First-principles data

Calculations on K2SbO2(PO4) (Pnma) with DFT-r2SCAN yield a band gap pressure coefficient of 73.6 meV/GPa, a calculated band gap volume deformation potential of -3.03 eV, a calculated change in the smallest direct energy gap per unit volumetric strain of -3.03 eV and a bulk modulus of elasticity of 41.2 GPa.
With DFT-r2SCAN, we obtain for Ru2OF5 (P3121) a band gap pressure coefficient of 4.8 meV/GPa, a calculated band gap volume deformation potential of -0.26 eV, a calculated change in the smallest direct energy gap per unit volumetric strain of -0.21 eV, a log-log slope of magnetic moment versus volume of 0.48 and a bulk modulus of elasticity of 55.0 GPa.
With r2SCAN+U, we obtain for O4WY (No. 65) a band gap pressure coefficient of -2.3 meV/GPa, a calculated band gap volume deformation potential of 0.44 eV, a calculated change in the smallest direct energy gap per unit volumetric strain of 0.05 eV, a log-log slope of magnetic moment versus volume of 0.18 and a bulk modulus of elasticity of 190 GPa.
Calculations on CuFNaO4S (No. 15) with DFT-r2SCAN yield a band gap pressure coefficient of -34.7 meV/GPa, a calculated band gap volume deformation potential of 1.78 eV, a log-log slope of magnetic moment versus volume of 0.06 and a bulk modulus of elasticity of 51.4 GPa.
With DFT-r2SCAN, we obtain for MgZnGeO4 (P4122) a band gap pressure coefficient of 39.9 meV/GPa, a calculated band gap volume deformation potential of -7.15 eV, a calculated change in the smallest direct energy gap per unit volumetric strain of -7.14 eV and a bulk modulus of elasticity of 179 GPa.
With DFT-r2SCAN, we obtain for BLaMoO6 (No. 4) a band gap pressure coefficient of -24.6 meV/GPa, a calculated band gap volume deformation potential of 2.45 eV, a calculated change in the smallest direct energy gap per unit volumetric strain of 2.26 eV and a bulk modulus of elasticity of 99.4 GPa.
With DFT-r2SCAN, we obtain for Ag5Ba2LaO6 (No. 12) a band gap pressure coefficient of 15.2 meV/GPa, a calculated band gap volume deformation potential of -1.20 eV, a calculated change in the smallest direct energy gap per unit volumetric strain of -1.71 eV and a bulk modulus of elasticity of 79.0 GPa.